DFT results

Rh5Cr in P-62m, hexagonal by GGA-PBEsol → density of states within about 0.2 eV of the Fermi level 1.131 states/eV per atom, shear modulus (Hill average) 131.5 GPa, Young's modulus (Hill average) 343.8 GPa, elastic constant C11 496.8 GPa, elastic constant C12 198.7 GPa, elastic constant C13 182.7 GPa
RhMoW6 in Cmmm, orthorhombic by r2SCAN+SOC → density of states within about 0.2 eV of the Fermi level 0.884 states/eV per atom
NiPt2Co3Mo2 in I-4m2, tetragonal by r²SCAN → density of states within about 0.2 eV of the Fermi level 0.777 states/eV per atom, spin polarisation near the Fermi level 40.62 %, largest spin moment on one atom 1.561 μB
Cu3Pt in Pm-3m by LDA → density of states within about 0.2 eV of the Fermi level 0.449 states/eV per atom
Zn2ScPd2 in C2/m by r2SCAN+SOC → density of states within about 0.2 eV of the Fermi level 0.382 states/eV per atom
Pd5Ru in C2/m, monoclinic, -1.6% uniaxial deformation along [100] by GGA-PBEsol → density of states within about 0.2 eV of the Fermi level 1.581 states/eV per atom, energy relative to the unstrained cell 2.766 meV/atom, uniaxial stress, positive in tension -3.884 GPa
TaSn2S2Se4 in Cm by rVV10 → density of states within about 0.2 eV of the Fermi level 0.248 states/eV per atom, shear modulus (Hill average) 15.27 GPa, Young's modulus (Hill average) 39.59 GPa, Poisson's ratio (Hill average) 0.296
TaMn5 in P-62m, hexagonal by GGA-PBEsol → density of states within about 0.2 eV of the Fermi level 1.381 states/eV per atom, spin polarisation near the Fermi level -23.61 %, largest spin moment on one atom 1.087 μB
YZn2Al in R-3m by r²SCAN → density of states within about 0.2 eV of the Fermi level 0.460 states/eV per atom, mean Fermi velocity 6.776 10⁵ m/s, Drude plasma energy (mean over directions) 5.401 eV, Drude plasma energy (in the basal plane) 5.429 eV, Drude plasma energy (along c) 5.346 eV, resistivity times mean free path, ρλ (mean over directions) 12.18 10⁻¹⁶ Ω m²
Zr6Si2P in P-62m, hexagonal, keeping the Zr6Al2P lattice by LDA → density of states within about 0.2 eV of the Fermi level 0.457 states/eV per atom
ordered Hf0.5Zr0.5Se0.5Te1.5 in Cm, monoclinic, two-dimensional (2D) nanosheet, layer count 2 by r2SCAN+D3(BJ) → density of states within about 0.2 eV of the Fermi level 0.127 states/eV per atom
Cu2SnTe3 in Imm2, +1.5% biaxial strain in the (010) plane, other dimensions held by optB88-vdW → density of states within about 0.2 eV of the Fermi level 0.245 states/eV per atom, energy relative to the unstrained cell 4.601 meV/atom, mean in-plane stress, positive in tension 1.449 GPa
Ni3Mg2Si Laves phase, -1% uniaxial deformation along [0001] by r²SCAN → density of states within about 0.2 eV of the Fermi level 0.364 states/eV per atom, energy relative to the unstrained cell 1.056 meV/atom, uniaxial stress, positive in tension -2.512 GPa
PbSbNO2 in P4/mmm, tetragonal by rSCAN → density of states within about 0.2 eV of the Fermi level 0.090 states/eV per atom
Sn2Fe3 in R-3m, rhombohedral, +3% biaxial (0001) strain at constant perpendicular cell length by r²SCAN → density of states within about 0.2 eV of the Fermi level 0.516 states/eV per atom, spin polarisation near the Fermi level -26.98 %, largest spin moment on one atom 2.545 μB [expt.: unstrained Sn2Fe3 (rhombohedral, R-3m): ordered moment = 2.02 μB (for Fe, 4.2 K)]
Sn2CGe in P63mc, hexagonal by LDA → density of states within about 0.2 eV of the Fermi level 0.165 states/eV per atom
Ga3Al3Ag2Fe in P-62m, hexagonal, keeping the FeZn2Al3Ga3 lattice by r²SCAN → density of states within about 0.2 eV of the Fermi level 0.582 states/eV per atom
Ga2Ti2Fe in P4/mbm, tetragonal by rSCAN → density of states within about 0.2 eV of the Fermi level 0.591 states/eV per atom, spin polarisation near the Fermi level 8.12 %, largest spin moment on one atom 2.654 μB
L12 MgPt3 by r2SCAN-L (remark: doubtful) → density of states within about 0.2 eV of the Fermi level 1.002 states/eV per atom, mean Fermi velocity 3.939 10⁵ m/s
ZnPtV6 in Pm-3, cubic by GGA-PBEsol → density of states within about 0.2 eV of the Fermi level 1.349 states/eV per atom, shear modulus (Hill average) 99.82 GPa, Young's modulus (Hill average) 258.7 GPa, elastic constant C11 387.8 GPa, elastic constant C12 123.0 GPa, elastic constant C44 82.54 GPa
MoSnS4 in Cm, monoclinic, keeping the SnMoSe4 lattice by SCAN+rVV10 → density of states within about 0.2 eV of the Fermi level 0.302 states/eV per atom
TaWS2Se2 in P3m1, +3% biaxial strain in the (0001) plane, other dimensions held by r2SCAN+D3(BJ) → density of states within about 0.2 eV of the Fermi level 0.441 states/eV per atom, energy relative to the unstrained cell 27.82 meV/atom, mean in-plane stress, positive in tension 7.029 GPa
SrPdS2O in Cmcm by r²SCAN → density of states within about 0.2 eV of the Fermi level 0.414 states/eV per atom
Mg3Y4Sn in R-3m, -2.4% uniaxial strain along [11-20], other dimensions held by r²SCAN → density of states within about 0.2 eV of the Fermi level 0.670 states/eV per atom, energy relative to the unstrained cell 5.283 meV/atom, uniaxial stress, positive in tension -2.712 GPa